Computed values

Crystal & Space group & Functional & Remark & Net magnetic moment [μB per formula unit] \\
\hline
Ga31 O48 Sc1 & R3, #146 & B3LYP & - & 0.00 \\
Mg6MnV2O9 & C2/m & r2SCAN+U & - & 0.00 \\
Pu2Rh2In & P4/mbm & HSE06 & - & 10.16 \\
tetragonal U$_3$Si & - & r2SCAN+D3 & - & 1.5 \\
MnNi7 & Fm-3m & r²SCAN & - & 8.57 \\
Fe3Pt2 & I4/mmm & r²SCAN & - & 10.13 \\
Ni9 P1 Pa2 & P$\bar{6}$m2, #187 & r²SCAN & the magnetic order is undecided & 0.76 \\
Ba4 Co1 O12 Os2 & R$\bar{3}$m, #166 & r2SCAN+U & - & 1.00 \\
eta-carbide-type Ti$_3$Cu$_3$O & - & r²SCAN & - & 1.30 \\
Ag3 I6 In1 & C2, #5 & r2SCAN+rVV10 & - & 0.00 \\
O21 Si6 Sr7 Zr1 & R$\bar{3}$, #148 & r²SCAN & - & 0.00 \\
Cu1 O3 Zn2 & I4/mmm, #139 & PBEsol+D3(BJ) & - & 0.00 \\
C2 Si2 Sn1 Ti1 & P3m1, #156 & PBE & - & 0.30 \\
Mn3 O16 Sn2 Ti3 & Cm, #8 & r2SCAN+U & - & 0.00 \\
Li2 Na1 O4 V1 & I$\bar{4}$2m, #121 & r2SCAN+U & - & 0.00 \\
tetragonal CsO$_2$ & - & vdW-DF3-opt2 & - & 1.00 \\
H11 Mg2 Rh5 & I$\bar{4}$m2, #119 & r²SCAN & - & 0.00 \\
Co2 Li9 Sr1 & P6/mmm, #191 & LAK & another spin order may be lower & 3.96 \\
Li1 O6 Sb1 Te1 & P312, #149 & vdW-DF-cx & - & 0.00 \\
PtGa2SiS6 & Pmn21 & r2SCAN+rVV10 & - & 0.00 \\
O8 Pb1 Sn3 & P2, #3 & r²SCAN & - & 0.00 \\
VMn2Co & Fm-3m & PBEsol & doubtful & 4.30 \\
As2 Ba1 Cu1 O7 & P2$_1$/c, #14 & r²SCAN & - & 0.00 \\
Co1 Fe7 & Fm$\bar{3}$m, #225 & AM05 & - & 0.00 \\
FePb2TaO6 & C2/m & r²SCAN & other calculations of this phase find no net moment & 5.0 \\
As2 Cs1 Se3 & Pnma, #62 & r2SCAN+rVV10 & - & 0.00 \\
HfTi2PbC2 & P63/mmc & r²SCAN & - & 0.00 \\
O4 Pb2 Ti1 Zr3 & Amm2, #38 & r²SCAN & another spin order may be lower & 1.75 \\
Al1 Ba1 Sr1 & Cmcm, #63 & r²SCAN & - & 0.55 \\
Cs2Cd3SnSe6 & C2/c & r2SCAN+rVV10 & - & 0.00 \\
Hf1 Na2 S3 & C2/c, #15 & r2SCANh & - & 0.00 \\
LiDyPd4 & F-43m & LDA & another spin order may be lower & 4.75 \\